DFT results

Within r²SCAN+U, triclinic CrSiF6 in P-1 is found to have an electrons per atom (filled shells, Cr 3d) of 4.2, a band centre from the valence band top (filled shells, Cr 3d) of -1.56 eV, an electrons per atom (filled shells, Si 3p) of 0.6, a band centre from the valence band top (filled shells, Si 3p) of -8.75 eV, an electrons per atom (filled shells, F 2p) of 5.6 and a band centre from the valence band top (filled shells, F 2p) of -6.47 eV.

Within r²SCAN+U, monoclinic V5Pb2O12 in P2/c is found to have an elastic constant (C44) of 40.2 GPa, an elastic constant (C55) of 52.1 GPa, an elastic constant (C66) of 39.6 GPa, an elastic constant (C15) of -23.4 GPa, an elastic constant (C25) of 1.5 GPa and an elastic constant (C35) of 28.9 GPa.

tetragonal AlIrTa in I4mm was studied in GGA-PBEsol, where its elastic Debye temperature equals 378.1 K.

Within r²SCAN, tetragonal Rh6NiMn in P4/mmm is found to have a field gradient Vzz (Mn) of -0.49 ×10²¹ V/m², a field gradient's asymmetry (Mn) of 0.00, a quadrupole coupling size (Mn) of 3.90 MHz, a highest NQR line (Mn) of 1.17 MHz, a field gradient Vzz (Ni) of 0.56 ×10²¹ V/m² and a field gradient's asymmetry (Ni) of 0.00.

orthorhombic AlZnSr2 in Amm2 was studied in r²SCAN, where its plasma frequency equals 3.28 eV, its rms Fermi velocity equals 4.29 ×10⁵ m/s, its resistivity times mean free path equals 21.1 ×10⁻¹⁶ Ω m², its lowest plasma frequency equals 2.18 eV, its highest plasma frequency equals 4.06 eV and its resistivity times mean free path along best axis equals 14.2 ×10⁻¹⁶ Ω m².

Within r²SCAN, tetragonal Mn2CaAs2 in I4/mmm is found to have a mean spins with what they induce (Mn) of 4.34 μB.

PbS(111) (Fm-3m) covered by MoO2(100) (P42/mnm) was studied in r²SCAN+rVV10, where its shortest distance across equals 2.71 Å and its interface dipole equals 1.62 eV.

Within r²SCAN+U, orthorhombic iron titanium trioxide in Cmcm is found to have an electron mass (along c) of 1.5 m_e, an electron mass (along a) of 2.0 m_e and an electron mass (along b) of 36 m_e.

Within r²SCAN, cubic RhBa2H6 in Fm-3m is found to have a volume of 14.5 Å³/atom.

Within HSE06+SOC, rhombohedral Pt2CsSe3 in R-3m is found to have a undoped conductivity over relaxation time (900 K) of 0.00089 ×10¹⁸ per Ω m s.

Within r²SCAN, tetragonal Ta3B2 in P4/mbm (temperature: 300 K) is found to have a frequency below which heat is carried (50%) of 132 cm-1 and a frequency below which heat is carried (90%) of 181 cm-1.

Within r²SCAN, cubic RhMnTiSi in F-43m (temperature: 300 K) is found to have a frequency below which heat is carried (50%) of 137 cm-1 and a frequency below which heat is carried (90%) of 272 cm-1.